Simulation summary

ordered MnAl0.25Ga0.75Ge (I4mm) was studied in PBEsol, where its V/N equals 14.4 Å³ per atom.